* trigonal In3SbPAs (space group P3m1, #156): PET-OMAD-S (machine-learned potential) conventional cell volume 175.5 Å³, number of formula units Z 1, volume per atom 29.25 Å³
* trigonal Mo4SSe7 (space group P3m1, #156): PET-MAD-S 1.6+D3(BJ) (machine-learned potential) conventional cell volume 243.7 Å³, number of formula units Z 1
* orthorhombic YFe2AsP (space group Fmm2, #42): DFT-HSE06 conventional cell volume (Z = 4) 285.5 Å³
* cubic Ba4O3 (space group P-43m, #215): DFT-r2SCAN conventional cell volume 222.7 Å³, number of formula units Z 1, volume per atom 31.81 Å³
* Mg3Pd4Ga4 (space group Immm): DFT-r2SCAN conventional cell volume (22 atoms) 367.6 Å³
* rhombohedral La2CF (space group R3m, #160): DFT-r2SCAN conventional cell volume (hexagonal axes, 12 atoms) 239.0 Å³
* monoclinic Ir2Ga9 (space group P21/c, #14): DFT-r2SCAN conventional cell volume 361.5 Å³, number of formula units Z 2, volume per atom 16.43 Å³
* monoclinic Cu2MgSiSe3S (space group Cm, #8): DFT-r2SCAN conventional cell volume 336.5 Å³, number of atoms in the cell 16
* MgCd (space group P4/mmm): AM05 conventional cell volume 41.55 Å³, number of formula units Z 1
* Cu2HfO3 (space group P21/c): r2SCAN+rVV10 conventional cell volume 932.4 Å³, number of atoms in the cell 72, volume per atom 12.95 Å³
* trigonal Zr2TaSn2C2 (space group P-3m1, #164): DFT-r2SCAN conventional cell volume 119.4 Å³, number of formula units Z 1, volume per atom 17.05 Å³
* monoclinic IrInS4 (space group P2/m, #10): PBE0 conventional cell volume 116.0 Å³, number of atoms in the cell 6
* In2Al4P3As3 (space group P3m1): DFT-r2SCAN conventional cell volume (12 atoms) 280.8 Å³
* CrRu3Si2 (space group P-3m1): DFT-r2SCAN conventional cell volume (Z = 1) 75.48 Å³
* rhombohedral Pb3MgPtTe5 (space group R3m, #160): DFT-r2SCAN conventional cell volume (hexagonal axes, Z = 3) 897.8 Å³
* monoclinic LaCO (space group C2/m, #12): DFT-HSE06 conventional cell volume (12 atoms) 206.2 Å³, volume per atom 17.18 Å³
* monoclinic ErAuO3 (space group P21/m, #11): DFT-r2SCAN conventional cell volume (10 atoms) 124.1 Å³
* tetragonal Ni2CuIn (space group I4/mmm, #139): HSE12 conventional cell volume 103.9 Å³, number of atoms in the cell 8, volume per atom 12.99 Å³
* cubic Rb2LiRhF6 (space group Fm-3m, #225): DFT-PBEsol conventional cell volume 550.0 Å³, number of formula units Z 4
* orthorhombic Ag2S3 (space group Fdd2, #43): DFT-r2SCAN conventional cell volume (Z = 8) 944.9 Å³
* tetragonal Cs2SrF4 (space group I4/mmm, #139): r2SCAN+rVV10 conventional cell volume (14 atoms) 327.3 Å³
* tetragonal LaTiPt2Zn (space group I-4m2, #119): r2SCAN+rVV10 conventional cell volume (10 atoms) 195.9 Å³, volume per atom 19.59 Å³
* Pd2Si (space group I4/mmm): DFT-r2SCAN conventional cell volume 91.86 Å³, number of formula units Z 2, volume per atom 15.31 Å³
* monoclinic TiSi2O6 (space group C2, #5): MACE-MPA-0 (machine-learned potential) conventional cell volume (18 atoms) 274.0 Å³, volume per atom 15.22 Å³